{"compound": "CaMg₂Al₉", "space_group": "R3̄m, no. 166", "method": "DFT-r2SCAN", "absorption of a small sphere in water (400 to 700 nm) [μm²/μm³]": 7.1, "absorption of a small sphere in water (700 to 1350 nm) [μm²/μm³]": 2.0}
{"compound": "MgCd₄Se₃S₂", "space_group": "C2, no. 5", "method": "vdW-DF3-opt2", "energy of mixing from MgCd4S5 and MgCd4Se5 in the I-4 structure [meV/atom]": 0.391}
{"compound": "Er₂Sn₂O₇ pyrochlore", "method": "DFT-r2SCAN", "mean Bader charge (Er) [e]": 2.25, "mean Bader charge (Sn) [e]": 2.58, "mean Bader charge (O) [e]": -1.38}
{"compound": "MoV₂C₂", "space_group": "R3̄m, no. 166", "method": "PET-OMAD-S (machine-learned potential)", "lowest optical phonon at the zone centre (negative if imaginary) [cm⁻¹]": 156.4}
{"compound": "Ni₃(O₂)₄", "space_group": "R3̄, no. 148", "method": "r2SCAN+U", "magnetisation [T]": 0.12, "spin polarisation at Fermi level [%]": 39}
{"compound": "SrPd₂Si₂", "space_group": "I4/mmm, no. 139", "method": "DFT-r2SCAN", "rms displacement at 298 K (Sr, c) [Å]": 0.082, "rms displacement at 298 K (Sr, perpendicular to c) [Å]": 0.084, "rms displacement at 298 K (Pd, c) [Å]": 0.082, "rms displacement at 298 K (Pd, perpendicular to c) [Å]": 0.098, "rms displacement at 298 K (Si, c) [Å]": 0.090, "rms displacement at 298 K (Si, perpendicular to c) [Å]": 0.085}
{"compound": "HfZrO", "space_group": "P3m1", "method": "DFT-r2SCAN", "quadrupole coupling size (Zr) [MHz]": 4.85, "highest NQR line (Zr) [MHz]": 1.46, "field gradient Vzz (O) [×10²¹ V/m²]": -1.54, "field gradient's asymmetry (O)": 0.00, "quadrupole coupling size (O) [MHz]": 0.955, "highest NQR line (O) [MHz]": 0.287}
{"compound": "Y2NiRhAl", "space_group": "Imm2", "method": "DFT-r2SCAN", "electrons per atom (filled shells, Al 3p)": 2.3, "band centre from the Fermi level (filled shells, Al 3p) [eV]": -2.68}